Computed values

Compound & Space group & System & Method & Remark & E$_{f}$ [eV per atom] & observed \\
\hline
Hf$_{3}$Te$_{5}$ & C2/m & - & r2SCAN+rVV10 & - & -0.9 & - \\
SrGdAgS3 & C2/m & - & r²SCAN & - & -1.9 & - \\
HfZrRh2As2 & R3m & - & DFT-LDA & - & -1.0 & - \\
Sc3Se4 & Cmmm & - & r²SCAN & - & -2.0 & - \\
Ag3InGa2 & Pmmn & - & r²SCAN & - & 0.0 & - \\
La$_{4}$Si$_{2}$O$_{7}$Se$_{3}$ & I4$_{1}$/amd & - & r²SCAN & - & -3.2 & - \\
Cd15SnTe16 & I-43m & - & r²SCAN & - & -0.5 & - \\
Sc$_{4}$P$_{2}$Se & R$\bar{3}$m & - & r²SCAN & - & -1.5 & - \\
CoFeMnAl & Fm$\bar{3}$m & random substitutional alloy & r²SCAN & The cell didn't keep the structure that is given, since it was strained by 4%, so its values are those of a distorted form & -0.2 & - \\
Sc₂Ir₅ZnB₂ & P4/mbm & no spin & r²SCAN & - & -0.8 & - \\
Co2AsP & Pmc21 & - & r²SCAN & - & -0.3 & - \\
MnFe$_{5}$CoGe & P2/m & P2/m ordering, 29% unlike pairs & HSE & doubtful: it includes the strain energy of another functional's geometry & 0.1 & - \\
Pt2PdIn4 & R-3m & - & r2SCAN+rVV10 & - & -0.5 & - \\
EuCa$_{2}$Sn$_{4}$ & Immm & - & GGA-PBEsol & - & -0.6 & - \\
Y$_{6}$Sn$_{5}$ & Ibam & - & r²SCAN & - & -0.9 & - \\
Mg$_{2}$RhB$_{6}$ & Pbam & - & r²SCAN & - & -0.3 & - \\
Ru$_{3}$O$_{4}$ & P2/m & - & r²SCAN & - & -0.9 & - \\
Bi$_{3}$SbS$_{6}$ & Cmc2$_{1}$ & - & N12 & doubtful: it includes the strain energy of another functional's geometry & -0.2 & - \\
Y2Rh2Zn & Immm & - & r2SCAN+D3(BJ) & - & -0.8 & - \\
VNiGe & Pnma & - & r²SCAN & - & -0.4 & - \\
CsGaSO$_{3}$Cl$_{3}$F & P1 & - & r2SCAN+rVV10 & - & -1.8 & - \\
MnNi$_{5}$ & Cmmm & - & r²SCAN & - & -0.1 & - \\
Cs$_{2}$KCrBr$_{6}$ & Fm$\bar{3}$m & - & r2SCAN+U+rVV10 & - & -1.6 & - \\
Ca2IrInN & P4/mmm & - & r²SCAN & - & -0.7 & - \\
Ga$_{4}$AlSb$_{4}$As & Imm2 & - & PBEsol+SOC & - & -0.1 & - \\
Pd8Pt2Ga & C2/m & - & r²SCAN & - & -0.2 & - \\
ScMnCo & Cmcm & - & r²SCAN & - & -0.2 & - \\
Sb$_{2}$O$_{5}$ & C2/c & - & optB86b-vdW & - & -1.4 & formation enthalpy -230 kcal/mol (298 K) \\
CsRbAg$_{6}$Se$_{4}$ & Cm & - & MS0 & doubtful: it includes the strain energy of another functional's geometry & -0.4 & - \\
La$_{2}$Pt$_{2}$Si$_{3}$Ge & Amm2 & - & GGA-PBEsol & - & -1.1 & - \\
Ag$_{4}$Ge & P4/nbm & - & GGA-PBEsol & - & 0.1 & - \\
Rh4NiAl5 & P4/mmm & - & MS1 & doubtful: it includes the strain energy of another functional's geometry & -1.1 & - \\